{"compound": "anatase titanium(IV) oxide", "method": "vdW-DF-C09", "cell volume V [Å³]": 136.3, "number of atoms in the cell": 12, "volume per atom [Å³]": 11.35}
{"compound": "HfTeHI", "space_group": "R3m, No. 160", "method": "PET-OMAD-S+D3(BJ) (machine-learned potential)", "cell volume V (hexagonal axes) [Å³]": 245.5, "number of formula units Z": 3}
{"compound": "Bi2CoMnO6", "space_group": "C2/c, No. 15", "method": "r2SCAN+U", "cell volume V (Z = 4) [Å³]": 476.8}
{"compound": "SrMg5Se5S", "space_group": "Cm", "method": "PET-OMAD-S (machine-learned potential)", "cell volume V (24 atoms) [Å³]": 510.1}
{"compound": "Li2BaI4", "space_group": "C2/m, No. 12", "method": "PBEsol", "remark": "doubtful: two programs disagree under PBEsol", "cell volume V [Å³]": 556.4, "number of atoms in the cell": 14}
{"compound": "YHfNi2", "space_group": "P4/mmm, No. 123", "method": "r²SCAN", "cell volume V [Å³]": 69.73, "number of atoms in the cell": 4}
{"compound": "LaCoGe3", "space_group": "I4mm", "method": "PBE", "cell volume V [Å³]": 189.3, "number of atoms in the cell": 10, "volume per atom [Å³]": 18.93}
{"compound": "Co2GeSi", "space_group": "P21, No. 4", "method": "PBEsol", "cell volume V (8 atoms) [Å³]": 89.85, "volume per atom [Å³]": 11.23}
{"compound": "Mg2HgS3", "space_group": "Cmc21, No. 36", "method": "r2SCAN+rVV10", "cell volume V (24 atoms) [Å³]": 562.8, "volume per atom [Å³]": 23.45}
{"compound": "ThIrP", "space_group": "I41md, No. 109", "method": "r²SCAN", "cell volume V [Å³]": 240.6, "number of atoms in the cell": 12, "volume per atom [Å³]": 20.05}
{"compound": "TiV2O7", "space_group": "Pa-3", "method": "PBEsol", "cell volume V (40 atoms) [Å³]": 632.0}
{"compound": "Y3CoRuSi3", "space_group": "Cmc21", "method": "r²SCAN", "cell volume V (Z = 4) [Å³]": 600.6, "volume per atom [Å³]": 18.77}
{"compound": "H4AsF", "space_group": "P63mc", "method": "r2SCAN+D4", "cell volume V (12 atoms) [Å³]": 318.0}
{"compound": "NaCuSe", "space_group": "P63/mmc, No. 194", "method": "r²SCAN", "cell volume V (Z = 2) [Å³]": 119.4}
{"compound": "Ga2AlAs3", "space_group": "Imm2, No. 44", "method": "PET-OMat-S (machine-learned potential)", "cell volume V [Å³]": 284.7, "number of formula units Z": 2}
{"compound": "AuCu3Sn4", "space_group": "P2/m, No. 10", "method": "PBEsol", "cell volume V [Å³]": 154.7, "number of formula units Z": 1}
{"compound": "NaCl-type potassium bromide", "method": "BEEF-vdW", "cell volume V (Z = 4) [Å³]": 309.8}
{"compound": "Ag2MnSe3S", "space_group": "P21, No. 4", "method": "r2SCAN+rVV10", "cell volume V (Z = 2) [Å³]": 304.2}
{"compound": "Li2CdSnS4", "space_group": "I-42m", "method": "PBEsol", "cell volume V [Å³]": 355.6, "number of formula units Z": 2}
{"compound": "Cr2F5", "space_group": "Imma", "method": "PBE", "cell volume V [Å³]": 465.6, "number of formula units Z": 4}
{"compound": "Mg3PN3", "space_group": "P63/mmc, No. 194", "method": "r²SCAN", "cell volume V [Å³]": 181.1, "number of atoms in the cell": 14, "volume per atom [Å³]": 12.94}
{"compound": "TiV2CrC4", "space_group": "R3m, No. 160", "method": "PBEsol", "cell volume V (hexagonal axes) [Å³]": 212.3, "number of atoms in the cell": 24}
{"compound": "hafnium zirconate (HfZrO4)", "space_group": "P21/c, No. 14", "method": "SevenNet-l3i5 (machine-learned potential)", "cell volume V (12 atoms) [Å³]": 156.3, "volume per atom [Å³]": 13.03}
{"compound": "C7H4BrNO", "space_group": "P21, No. 4", "method": "HSE06+D3", "cell volume V (Z = 2) [Å³]": 335.7}
{"compound": "Cd3S2Se", "space_group": "R3m, No. 160", "method": "MACE-MPA-0 (machine-learned potential)", "cell volume V (hexagonal axes, Z = 3) [Å³]": 496.4}
{"compound": "Ba3SeO6", "space_group": "R-3, No. 148", "method": "PBE0", "cell volume V (hexagonal axes) [Å³]": 470.6, "number of atoms in the cell": 30}
{"compound": "Ta2Si3C5", "space_group": "P3m1, No. 156", "method": "PBE", "cell volume V [Å³]": 120.1, "number of formula units Z": 1, "volume per atom [Å³]": 12.01}
{"compound": "Rb6HgS4", "space_group": "P63mc, No. 186", "method": "r2SCAN+rVV10", "cell volume V (Z = 2) [Å³]": 729.5, "volume per atom [Å³]": 33.16}
{"compound": "GeSbSe", "space_group": "C2/m", "method": "r2SCAN+rVV10", "cell volume V (12 atoms) [Å³]": 340.4}
{"compound": "Sc4SbS3", "space_group": "Pmm2, No. 25", "method": "r²SCAN", "cell volume V (Z = 1) [Å³]": 160.8, "volume per atom [Å³]": 20.10}
{"compound": "Y3CuO6", "space_group": "P-1, No. 2", "method": "MACE-MPA-0 (machine-learned potential)", "cell volume V (Z = 1) [Å³]": 133.6}
{"compound": "BiSbSi2O7", "space_group": "C2, No. 5", "method": "HSE06", "cell volume V [Å³]": 300.1, "number of formula units Z": 2}